First-principles data

According to r2SCAN, barium metatitanate (BaTiO3) (Cmc21, No. 36) has a mass density of 5.81 g/cm^3, an E_compound − E_competing phases of 6 meV/atom and a cohesion energy of 6.45 eV atom⁻¹. As measured, BaTiO3 (P4mm) has a density of 6.02 g/cm³ (300 K).
According to r2SCAN, Ir4MgCd2Si (Amm2) has a mass density of 14.41 g/cm^3, a mean NN distance of 2.629 Å, a cell length a of 6.107 Å, a length of lattice vector b of 6.125 Å, a c-axis lattice parameter of 12.89 Å and an average distance between Cd and its 8 nearest neighbours of 2.755 Å.
According to r2SCAN+U, Ge2 K1 O6 V1 (C2/c, No. 15) has a mass density of 4.40 g/cm^3 and an E_compound − E_competing phases of 30 meV/atom.
At the r2SCAN level, amorphous W40Ni25P25Si10 (remark: a learned potential made the glass) shows a ρ of 12.0 g/cm^3.
According to r2SCAN, Be6 O8 Si1 (Pmn21, No. 31) has a mass density of 3.05 g/cm^3, an E_compound − E_competing phases of 50 meV/atom and a cohesion energy of 6.29 eV atom⁻¹.
According to r2SCAN, Sc2VN3 (P-3m1) has a mass density of 4.85 g/cm^3, an E_compound − E_competing phases of 42 meV/atom, a cohesion energy of 6.38 eV atom⁻¹ and a N(EF) of 0.17 per eV per atom.
According to r2SCAN, Hf5Ru8Pt15B4 (hafnium ruthenium platinum boride) (P-6m2, No. 187) has a mass density of 16.92 g/cm^3, an E_compound − E_competing phases of 108 meV/atom, a cohesion energy of 6.70 eV atom⁻¹ and a N(EF) of 0.53 per eV per atom.
According to r2SCAN, La5Ni2As (lanthanum nickel arsenide) (Pna21, No. 33) has a mass density of 6.75 g/cm^3, an E_compound − E_competing phases of 43 meV/atom, a cohesion energy of 4.55 eV atom⁻¹ and a N(EF) of 0.67 per eV per atom.